Computed values

## Mo1 O4 Ta1 [No. 113]
PBE results
conventional cell volume (12 atoms): 138.4 Å³

## Au2 Hg1 Si1 Te4 [No. 121]
HSE06 results
conventional cell volume (16 atoms): 493.5 Å³
volume per atom: 30.85 Å³

## S1 Se2 [No. 4]
LDA results
remark: doubtful: it relaxed to a cell whose proportions differ from the given one's by over 8%
conventional cell volume: 135.4 Å³
number of atoms in the cell: 6

## Al8 Cu4 Th1 [No. 139]
PET-OMat-S (machine-learned potential) results
conventional cell volume: 408.4 Å³
number of atoms in the cell: 26

## Ti2TaHfSi4 [Pmmm]
PBEsol results
conventional cell volume (Z = 1): 121.6 Å³

## Zr4N5 [I4]
r2SCAN results
conventional cell volume: 1892 Å³
number of atoms in the cell: 144

## Cu2 Ge1 Se2 Te2 Zn1 [No. 42]
r2SCAN results
conventional cell volume (32 atoms): 782.1 Å³

## zinc silicon nitride (ZnSiN2) [No. 187]
r²SCAN+D3(BJ) results
conventional cell volume: 45.58 Å³
number of atoms in the cell: 4

## La1 Li1 Sn2 [No. 63]
r2SCAN results
conventional cell volume (16 atoms): 405.8 Å³

## lithium aluminum selenide (LiAlSe2) [No. 122]
PBEsol results
conventional cell volume: 369.0 Å³
number of atoms in the cell: 16

## Co4Pd3Ni3 [P3m1]
PBEsol results
conventional cell volume (Z = 1): 118.7 Å³

## CdZn3Se4 [P-4m2]
HSE06 results
conventional cell volume: 196.2 Å³
number of formula units Z: 1

## Gd1 N2 Sc1 [No. 166]
r2SCAN results
conventional cell volume (hexagonal axes, 12 atoms): 160.1 Å³

## Ni1 Si2 Zr1 [No. 31]
PBE results
conventional cell volume: 115.9 Å³
number of atoms in the cell: 8
volume per atom: 14.49 Å³

## Hf1 S6 Ta1 Zr1 [No. 149]
rVV10 results
conventional cell volume: 195.6 Å³
number of atoms in the cell: 9

## Sr2CrRuO6 [Fm-3m]
PBE results
conventional cell volume: 475.6 Å³
number of atoms in the cell: 40